Simulation summary

Crystal & Symmetry & Theory & Result \\
\hline
orthorhombic TiV$_{5}$Ru$_{6}$ & Immm & r2SCAN meta-GGA & J$_{s}$ 0.27 T; electron spin polarisation at ε$_{F}$ 66 % \\
tetragonal ordered W$_{2.5}$Mo$_{0.5}$Cr$_{2}$ & P4/mmm & r2SCAN meta-GGA & J$_{s}$ 0.027 T; electron spin polarisation at ε$_{F}$ -28 % \\
TiNbV4 & F-43m & r2SCAN meta-GGA & J$_{s}$ 0.20 T; electron spin polarisation at ε$_{F}$ -30 % \\
monoclinic La$_{6}$PdAu$_{2}$N & P2$_{1}$/c & r2SCAN meta-GGA & J$_{s}$ 0.020 T; electron spin polarisation at ε$_{F}$ -6 % \\
hexagonal CeReH$_{9}$ & P6$_{3}$/mmc & r2SCAN meta-GGA & J$_{s}$ 0.24 T; electron spin polarisation at ε$_{F}$ 10 % \\
Pd2PtAu & R3m & r2SCAN meta-GGA & J$_{s}$ 0.16 T; electron spin polarisation at ε$_{F}$ -35 % \\
cubic BaScO$_{3}$ & Pm$\bar{3}$m & r2SCAN meta-GGA & J$_{s}$ 0.16 T; electron spin polarisation at ε$_{F}$ -100 % \\
orthorhombic Eu$_{5}$Cd$_{2}$Sb$_{5}$F & Cmcm & r2SCAN+rVV10 & J$_{s}$ 1.11 T; electron spin polarisation at ε$_{F}$ 85 % \\
hexagonal Sc$_{5}$HfAl$_{3}$ & P6$_{3}$/mcm & r2SCAN meta-GGA & J$_{s}$ 0.058 T; electron spin polarisation at ε$_{F}$ 37 % \\
rhombohedral YbU(BO$_{3}$)$_{2}$ & R$\bar{3}$ & r2SCAN+U & J$_{s}$ 0.19 T; electron spin polarisation at ε$_{F}$ 100 % \\
orthorhombic V$_{2}$NiPt$_{8}$ & Immm & r2SCAN meta-GGA & J$_{s}$ 0.048 T; electron spin polarisation at ε$_{F}$ -12 % \\
Cs(BF4)2 & C2/m & r2SCAN meta-GGA & J$_{s}$ 0.064 T \\
triclinic C$_{12}$H$_{28}$N$_{6}$NiS$_{2}$ & P$\bar{1}$ & r2SCAN+rVV10 & J$_{s}$ 0.056 T \\
Eu2O2Br & C2/m & r2SCAN meta-GGA & J$_{s}$ 1.46 T; electron spin polarisation at ε$_{F}$ 100 % \\
CeCl3·7H2O & P-1 & r2SCAN+rVV10 & J$_{s}$ 0.045 T \\
YCo4P2 & P42/mnm & r2SCAN meta-GGA & J$_{s}$ 0.72 T; electron spin polarisation at ε$_{F}$ -11 % \\